Within r²SCAN, the neutral oxygen vacancy in SrTiO3 (Imma) (site 8g at 0.25 0.51 0.25, O-rich) is found to have an unrelaxed defect formation energy of 6.48 eV and a variation of the total magnetic moment of 0.0 Bohr magnetons.